HISS run on YScAsTe in R3m, rhombohedral finished: unit-cell volume (hexagonal axes) = 296.2 Å³, number of formula units Z = 3, volume per atom = 24.68 Å³
MACE-MPA-0 (machine-learned potential) run on caesium lead triiodide (CsPbI₃) in Cmcm, orthorhombic finished: unit cell volume (Z = 4) = 977.6 Å³
r2SCAN+D3(BJ)-ATM run on WTiZr₂S₈ in C2/m, monoclinic finished: unit cell volume (24 atoms) = 499.1 Å³
r²SCAN run on Ti₂GaGe₃ in C222, orthorhombic finished: unit-cell volume (Z = 4) = 381.8 Å³
PET-OMat-S (machine-learned potential) run on La₃Rh₂ in R3̄, rhombohedral finished: unit-cell volume (hexagonal axes) = 1207 Å³, number of formula units Z = 9
r2SCAN+rVV10 run on Bi4Te5Se in Cm finished: cell volume V (20 atoms) = 681.0 Å³, volume per atom = 34.05 Å³
r2SCAN+rVV10 run on Zn₂NBr in Pna2₁, orthorhombic finished: volume of the unit cell = 282.1 Å³, number of formula units Z = 4, volume per atom = 17.63 Å³
GFN1-xTB (tight binding) run on PbSi₂N₄ in P2₁/m, monoclinic finished: unit-cell volume = 192.2 Å³, number of atoms in the cell = 14, volume per atom = 13.73 Å³
WC run on TiCoNi₂ in P4/mmm, tetragonal finished: unit cell volume = 44.81 Å³, number of formula units Z = 1, volume per atom = 11.20 Å³
r²SCAN run on Y₃Rh₂Ir in P4/mmm, tetragonal finished: unit cell volume = 119.7 Å³, number of formula units Z = 1
MACE-MPA-0 (machine-learned potential) run on ordered Zn₀.₅Cd₀.₅Ge₀.₅Si₀.₅As₂ in I4̄, tetragonal finished: cell volume V (16 atoms) = 390.4 Å³, volume per atom = 24.40 Å³
r2SCAN+rVV10 run on NaZn₂InTe₄ in I4̄2m, tetragonal finished: unit cell volume (Z = 2) = 518.1 Å³